Calculations on NaAg3SnSe4 [P-43m] with GGA-PBEsol yield a unit cell volume (Z = 1) of 257.7 Å³.
Calculations on rhombohedral Fe4Ti3Mg [R-3m] with GGA-PBEsol yield a unit cell volume (hexagonal axes, Z = 3) of 301.2 Å³.
Calculations on tetragonal Ni2NBr [P-4m2] with PET-OMAD-S (machine-learned potential) yield a unit cell volume of 58.31 Å³ and a number of atoms in the cell of 4.
Calculations on trigonal Cs2Sb2Al2O7 [P-3m1] with PET-OMat-S (machine-learned potential) yield a unit cell volume of 267.5 Å³ and a number of atoms in the cell of 13.
With r²SCAN, we obtain for CaBe2Ge2-type Ni2LaAs2 a unit cell volume of 170.3 Å³ and a number of atoms in the cell of 10.
Calculations on trigonal Ni8Co3Fe [P-31m] with r²SCAN yield a unit cell volume (12 atoms) of 127.8 Å³ and a volume per atom of 10.65 Å³.
With r²SCAN, we obtain for triclinic Cr2Cu5O10 [P-1] a unit cell volume (Z = 1) of 204.2 Å³.
With r2SCAN+U, we obtain for rhombohedral Mn3Ni2O8 [R-3m] a unit cell volume (hexagonal axes) of 418.5 Å³ and a number of atoms in the cell of 39.
With SCAN, we obtain for IrCoNiSi6 [I4mm] a unit cell volume of 241.4 Å³ and a number of formula units Z of 2.
Calculations on tetragonal Al3Co6MoHf2 [P4/mmm] with GGA-PBEsol yield a unit cell volume of 155.6 Å³ and a number of formula units Z of 1.
Calculations on monoclinic Ga2In4P3As3 [Cm] with PET-OMAD-S (machine-learned potential) yield a unit cell volume of 598.4 Å³ and a number of atoms in the cell of 24.
With r2SCAN+D4, we obtain for Sr2SF2 [I4/mmm] a unit cell volume of 193.0 Å³ and a number of formula units Z of 2.
Calculations on monoclinic Zn3Hg2Se2STe2 [Cm] with vdW-DF2 yield a unit cell volume of 608.1 Å³ and a number of atoms in the cell of 20.
With r2SCAN+rVV10, we obtain for orthorhombic In4Br3F [Pmn21] a unit cell volume (Z = 2) of 467.8 Å³ and a volume per atom of 29.24 Å³.
Calculations on cubic AlMnNb6 [Pm-3] with rMS-RPBEl yield a unit cell volume (Z = 1) of 133.8 Å³.
With SevenNet-0 (machine-learned potential), we obtain for hexagonal ZnMn3Ge2 [P6/mmm] a unit cell volume of 89.49 Å³ and a number of formula units Z of 1.
With r2SCAN+rVV10, we obtain for In3AlSb4 [P-43m] a unit cell volume of 265.5 Å³, a number of formula units Z of 1 and a volume per atom of 33.19 Å³.
Calculations on β-SrCN2 [R-3m] with LDA yield a unit cell volume (hexagonal axes, 12 atoms) of 194.8 Å³.
With MACE-MPA-0 (machine-learned potential), we obtain for tetragonal AgCoZr4 [I422] a unit cell volume of 240.3 Å³ and a number of formula units Z of 2.
With r2SCAN+rVV10, we obtain for cubic Be3ZnTe4 [P-43m] a unit cell volume (8 atoms) of 191.2 Å³.
With r²SCAN, we obtain for Sr3AlSb3 [Cmce] a unit cell volume (Z = 8) of 1936 Å³.
With r²SCAN, we obtain for hexagonal EuO3H3 a unit cell volume (14 atoms) of 127.5 Å³ and a volume per atom of 9.110 Å³.
With revPBE+D3, we obtain for cubic Al2Y [Fd-3m] a unit cell volume of 464.6 Å³, a number of atoms in the cell of 24 and a volume per atom of 19.36 Å³.
Calculations on rutile GeO2 [P42/mnm] with r²SCAN yield a unit cell volume of 56.08 Å³, a number of atoms in the cell of 6 and a volume per atom of 9.346 Å³.